Computed values

Within DFT (PBE), LaBr (space group Fm-3m) is found to have a unit cell volume of 229.5 Å³ and a number of formula units Z of 4.
Within r2SCAN meta-GGA, HgZn₅Se₂Te₄ (space group P3m1) is found to have a conventional cell volume of 332.7 Å³ and a number of formula units Z of 1.
zinc tin phosphide (ZnSnP₂) (space group P31m) was studied in r2SCAN+rVV10, where its unit cell volume equals 1075 Å³, its number of atoms in the cell equals 48 and its volume per atom equals 22.39 Å³.
PdNi₃Si₂ (space group P3̄m1) was studied in MACE-MPA-0 (machine-learned potential), where its volume of the conventional unit cell equals 71.01 Å³, its number of formula units Z equals 1 and its volume per atom equals 11.84 Å³.